At the r2SCAN+rVV10 level, La4CoIn [C2/m] shows an energy of formation of -0.26 eV per atom.

At the PBEsol level, LiAgIn2Se4 [I-4] shows an energy of formation of -0.61 eV per atom.

According to r2SCAN, TiSn9O20 [C2/m] has an energy of formation of -2.00 eV per atom.

According to r2SCAN+rVV10, TlCuTeSe3 [Cmcm] has an energy of formation of -0.18 eV per atom.

According to r2SCAN, LaNiO3 [Pbcm] has an energy of formation of -2.35 eV per atom.

At the r2SCAN level, Lu2Cu2O2SeS [P4mm] shows an energy of formation of -2.15 eV per atom.

At the N12 level, In7As2Bi5 [R3m] (remark: doubtful: it includes the strain energy of another functional's geometry) shows an energy of formation of 0.07 eV per atom.

At the HSE06 level, Ba3GaO4F [I4/mcm] shows an energy of formation of -2.82 eV per atom.

At the rVV10 level, orthorhombic ZnSiN2 [Pna21] shows an energy of formation of -0.81 eV per atom.

At the r2SCAN level, Pt2NiSn [I4/mmm] shows an energy of formation of -0.31 eV per atom.

At the r2SCAN+rVV10 level, La2YRhO6 [C2/c] shows an energy of formation of -3.10 eV per atom.

At the PET-OMAD-S (machine-learned potential) level, In3Ga4BAs8 [P3m1] shows an energy of formation of -0.10 eV per atom.